Computed values

orthorhombic intermetallic V3CrMn (Cmcm, orthorhombic) / r2SCAN / plasma frequency: 5.10 eV / rms band velocity at the Fermi level: 4.58 ×10⁵ m/s / electrical resistivity times electron MFP: 9.57 ×10⁻¹⁶ Ω m² / minimum unscreened plasma frequency: 3.80 eV / highest plasma frequency ωp in any direction: 5.81 eV / resistivity–mean free path product along the best axis: 7.61 ×10⁻¹⁶ Ω m²
C2H7CoO8P (P21/c) / r²SCAN+U+rVV10 / ΔE_hull: 90 meV/atom / ρ_calc: 2.63 g/cm³
BaBiO(BO3) (Pnma) / HSE06 / computed direct gap Eg^dir: 5.11 eV / computed band gap with SOC: 4.73 eV
orthorhombic barium copper tin selenide BaCu2SnSe4 (Ama2, orthorhombic) / r2SCAN / powder d_eff: 34.7 pm/V / maximum second-order NLO coefficient d for co-polarized fundamental and SH waves: 57.0 pm/V / Miller's rule coefficient Δ: 0.078 pm/V
tetragonal intermetallic Mn3Pt (P-4m2, tetragonal), +0.8% uniaxial strain along [100] / PBEsol+DMFT / max. long-lived d moment (PM state): 2.969 Bohr magnetons / max. d-shell μ_inst: 3.296 Bohr magnetons
Au3InGa7 (R-3c) / r2SCAN / absorptive part of the interband relative permittivity at 0.5 eV: 133 / absorptive part of the interband relative permittivity at 0.75 eV: 93 / absorptive part of the interband relative permittivity at 1 eV: 64 / absorptive part of the interband relative permittivity at 1.25 eV: 53 / absorptive part of the interband relative permittivity at 1.5 eV: 52 / absorptive part of the interband relative permittivity at 2 eV: 32
monoclinic iron thorium selenide FeTh2Se5 (C2/c, monoclinic) / r2SCAN / elastic stiffness C46: 0.0 GPa
Na3Cd2RuO6 (C2/m) / r2SCAN / total magnetic moment per atom: 0.00 μB/atom
triclinic C16H14O5 (P-1, triclinic) / HSE06 / computed energy band gap: 2.48 eV
rhombohedral potassium lanthanum oxide KLaO2 (R-3m, rhombohedral) / PBEsol / lowest q = 0 optical phonon frequency ν_opt (minus sign if imaginary): 88.89 cm⁻¹ / directionally averaged lattice thermal conductivity κL at 300 K: 4.846 W/mK / in-plane (⊥ c) lattice thermal conductivity at 300 K: 6.032 W/mK / lattice thermal conductivity parallel to c (300 K): 2.475 W/mK / Tr(κL)/3 at 300 K with zero isotopic mass variance: 4.863 W/mK
tetragonal titanium silicide Ti2Si (I4/mcm, tetragonal), (110) surface, terminated by Ti over 2 Si / r2SCAN / work function Φ: 3.15 eV
monoclinic tantalum oxide Ta2O5 (C2/m, monoclinic), +0.8% uniaxial strain along [001] / G0W0+BSE / electron–hole binding energy of the lowest direct excitonic state: 0.761 eV / first bright exciton energy EX: 4.974 eV / refractive index n at 589 nm with electron-hole interaction: 1.948; vs experiment: unstrained Ta2O5 (phase not stated): refractive index = 2.24 (single crystal, at 514.5 nm)
tetragonal calcium magnesium manganese oxide CaMg30MnO32 (P4/mmm, tetragonal) / HSE06 / magnitude of the largest Mn magnetic moment within atomic spheres: 4.10 Bohr magnetons
triclinic Ge4 S3 Se1 (P-1, triclinic), substitutional Br on the S site (Br_S) / derived from HSE06, and from the study of a defect (r²SCAN+rVV10, against HSE06's band edges) / formation energy of the ionised bromine dopant for a Fermi level at the conduction band edge: 1.89 eV
tetragonal yttrium iron germanide YFeGe (I4/mmm, tetragonal) / r2SCAN / saturation magnetisation μ_0M_s: 0.42 T / Fermi-level spin polarization: -56 %
Sr3Co(CN)3 (P63/m), N vacancy, in the growth that favours it most / r²SCAN with HSE06 band edges / E_form (EF at midgap): 1.50 eV
orthorhombic barium cerium silver selenide BaCeAgSe3 (Cmcm, orthorhombic) / HSE06 / computed energy band gap: 2.22 eV
rhombohedral magnesium lanthanum molybdenum oxide MgLa2MoO6 (R-3, rhombohedral) / PBEsol / volume: 12.3 Å³/atom
AgGa3As2Se2 (P-4m2), F on Se's site, in the growth that favours it most / r²SCAN with HSE06 band edges / ΔEf(q = +1) with the Fermi energy at the VBM: 0.98 eV / ΔEf(q = -1) with the Fermi energy at the VBM: 1.92 eV
monoclinic Cl1 Pb1 S1 (C2/m, monoclinic) / r²SCAN+rVV10 / computed energy band gap: 1.66 eV
orthorhombic indium aluminum sulfide InAl4S7 (Pmn21, orthorhombic), at 300 K / r2SCAN / intragrain lattice thermal conductivity along a for a grain size of 100 nm: 1.3 W/mK / b-axis lattice thermal conductivity of a single 100 nm grain: 1.9 W/mK / grain-interior phonon thermal conductivity parallel to c at 100 nm grain size: 2.4 W/mK
Rb2SnSi3O9 (P63/m) / r2SCAN / splitting of the top two valence bands: 0.00 eV
monoclinic manganese titanium telluride Mn2TiTe6 (C2/m, monoclinic) / r²SCAN+rVV10 / rms displacement of Te along the a axis at 298 K: 0.127 angstrom / rms displacement u_rms of Te along [010] at T = 298 K: 0.118 angstrom / rms displacement of Te along c at 298 K: 0.126 angstrom
YF3, F migration by the vacancy mechanism, orthorhombic, charge +1 / RPA+ on r²SCAN's orbitals (remark: not checked against measurements) / activation energy for one nearest-neighbor hop (2.51 Å): 0.13 eV